First-principles data

Within r2SCAN + spin-orbit coupling, n-type carriers in triclinic Ag₂AsCuO₄ in P1, triclinic (remark: The undoped crystal's own electrons and holes change the coefficient by 10 μV/K or more up to 10¹⁸ per cm³ at 300 K, up to 10¹⁹ at 600 K and up to 10²⁰ at 900 K, and the second set's often at heavier doping and lower temperature too. Those values hang on the gap, and on giving electrons and holes the same relaxation time. r2SCAN usually makes a gap too narrow. HSE06 gives these bands a gap of 1.07 eV) is found to have a Seebeck coefficient S at T = 900 K and doping concentration 1e+18 cm⁻³ of -183 μV K⁻¹, a Seebeck coefficient S at T = 900 K and doping concentration 1e+19 cm⁻³ of -189 μV K⁻¹, a Seebeck coefficient S at T = 900 K and doping concentration 1e+20 cm⁻³ of -202 μV K⁻¹ and a Seebeck coefficient S at T = 900 K and doping concentration 1e+21 cm⁻³ of -73 μV K⁻¹.